| compound | symmetry | case | measured | theory | remark | result |
|---|---|---|---|---|---|---|
| TiP₂ (titanium diphosphide) | P4/nmm, No. 129 | - | TiP2 (phase not stated): density = 4.272 g/cm³ (X-ray) | DFT (r2SCAN) | - | energy above the convex hull 46 meV atom⁻¹; cohesion energy 4.66 eV atom⁻¹; N(EF) 0.40 per eV per atom; bare Sommerfeld coefficient 2.85 mJ/(mol K²); theoretical density 4.26 g cm⁻³ |
| Co₂Pt(110) | I4/mmm, No. 139 | d_slab = 9.3 Å | - | PBEsol+DMFT | - | Sommerfeld coefficient 64.26 mJ/(mol K²) |
| CaFeGe₂Ru | I-4m2, No. 119 | - | - | PBEsol+DMFT | - | Sommerfeld coefficient 39.065 mJ/(mol K²) |
| doubly substituted Pd₅Al₃ (Pd → Au at 10 of 20 Pd sites, Al → Sn at 4 of 12 Al sites) | - | - | - | DFT (r2SCAN) | it fails the test of stability | volume change on formation from the elements -4.50 %; enthalpy of formation -0.494 eV/atom; energy above the convex hull of competing phases 0.068 eV/atom |
| CoHfMoTi | P4mm, No. 99 | with the lattice vectors of HfTiMoPt | - | PBEsol+DMFT | - | Sommerfeld coefficient 14.016 mJ/(mol K²) |
| C₂InSbV₄ | P-6m2, No. 187 | - | - | PBEsol+DMFT | - | Sommerfeld coefficient 18.136 mJ/(mol K²) |
| Fe₃Mg₃O₈ | R-3m, No. 166 | - | - | r²SCAN+U | - | energy above the convex hull 52 meV atom⁻¹; N(EF) 0.18 per eV per atom; bare Sommerfeld coefficient 5.7 mJ/(mol K²); theoretical density 4.19 g cm⁻³ |
| FeCoAl2 | Fm-3m | (110) surface, 8.0 Å film | - | PBEsol+DMFT | - | Sommerfeld coefficient 28.808 mJ/(mol K²) |